Calculated properties

PBEsol+D3(BJ) predicts that LuAlH4F2 [I4/mmm] has a unit-cell volume (Z = 2) of 220.5 Å³.
r2SCAN predicts that Zr2NbVW2 [C2/m] has a volume of the conventional unit cell of 220.4 Å³ and a number of atoms in the cell of 12.
PET-OMAD-S (machine-learned potential) predicts that HfNb2CN2 [P3m1] has a cell volume V of 66.07 Å³, a number of formula units Z of 1 and a volume per atom of 11.01 Å³.
r2SCAN predicts that BaRhSn [P21/c] has a unit cell volume of 351.7 Å³, a number of atoms in the cell of 12 and a volume per atom of 29.31 Å³.
LDA predicts that B1 hafnium carbide has a unit cell volume (Z = 4) of 95.96 Å³ and a volume per atom of 11.99 Å³.
HSE06 predicts that Mg3HgTeSe3 [R3m] has a conventional cell volume (hexagonal axes) of 688.4 Å³ and a number of formula units Z of 3.
revTPSS gives FeCo7 [Fm-3m] a unit-cell volume (Z = 4) of 337.6 Å³ and a volume per atom of 10.55 Å³.
r2SCAN predicts that Pb2Sn4S3Se3 [P-3m1] has a volume of the unit cell of 318.4 Å³, a number of formula units Z of 1 and a volume per atom of 26.54 Å³.
PBEsol predicts that Mg2FeNiF8 [Immm] has a unit cell volume of 269.0 Å³, a number of formula units Z of 2 and a volume per atom of 11.21 Å³.
r2SCAN gives K3Ti2NbO8 [P-3m1] a unit cell volume (14 atoms) of 216.4 Å³.
CHGNet 0.3.0 (machine-learned potential) gives La2MnAlO6 [P4/mmm] a unit cell volume of 116.7 Å³, a number of formula units Z of 1 and a volume per atom of 11.67 Å³.
PBEsol predicts that B2 MgY [Pm-3m] has a unit cell volume (Z = 1) of 53.12 Å³ and a volume per atom of 26.56 Å³.
HISS gives Co3NiMn4 [Im-3m] (remark: doubtful) a unit-cell volume (Z = 2) of 225.4 Å³.
MS2 gives MnGaSe2Br [P2/m] (remark: not the ground state) a cell volume (Z = 1) of 123.9 Å³.
r2SCAN+rVV10 predicts that Y2CuSe [R-3m] has a unit cell volume (hexagonal axes, 12 atoms) of 282.0 Å³.
r2SCAN+rVV10 gives TaSi2C3 [P3m1] a unit cell volume (6 atoms) of 65.67 Å³.